{"formula": "NiPTe", "sg": "Pmn21", "xc": "r2SCAN meta-GGA", "reflectance (450 nm) [%]": 55, "reflectance (550 nm) [%]": 54, "reflectance (633 nm) [%]": 56, "reflectance (650 nm) [%]": 55}
{"formula": "TmAu3", "sg": "Pmmn", "xc": "r2SCAN meta-GGA", "reflectance (450 nm) [%]": 48, "reflectance (550 nm) [%]": 61, "reflectance (633 nm) [%]": 65, "reflectance (650 nm) [%]": 65}
{"formula": "Ta3Al2C", "sg": "P4132", "xc": "r2SCAN meta-GGA", "reflectance (450 nm) [%]": 49, "reflectance (550 nm) [%]": 52, "reflectance (633 nm) [%]": 56, "reflectance (650 nm) [%]": 57}
{"formula": "TiV2Al4", "sg": "I4/mmm", "xc": "r2SCAN meta-GGA", "reflectance (450 nm) [%]": 42, "reflectance (550 nm) [%]": 49, "reflectance (633 nm) [%]": 53, "reflectance (650 nm) [%]": 52}
{"formula": "Ag2Au3Sn2", "sg": "C2/m", "xc": "r2SCAN meta-GGA", "reflectance (450 nm) [%]": 70, "reflectance (550 nm) [%]": 70, "reflectance (633 nm) [%]": 70, "reflectance (650 nm) [%]": 70}
{"formula": "Sr3Ru4Ga4", "sg": "I-43m", "xc": "r2SCAN meta-GGA", "reflectance (450 nm) [%]": 38, "reflectance (550 nm) [%]": 51, "reflectance (633 nm) [%]": 61, "reflectance (650 nm) [%]": 62}
{"formula": "Sc2ZrRh3Ge3", "sg": "Amm2", "xc": "r2SCAN meta-GGA", "reflectance (450 nm) [%]": 50, "reflectance (550 nm) [%]": 46, "reflectance (633 nm) [%]": 47, "reflectance (650 nm) [%]": 47}
{"formula": "NdNiP", "sg": "P63/mmc", "xc": "r2SCAN meta-GGA", "reflectance (450 nm) [%]": 29, "reflectance (550 nm) [%]": 34, "reflectance (633 nm) [%]": 40, "reflectance (650 nm) [%]": 43}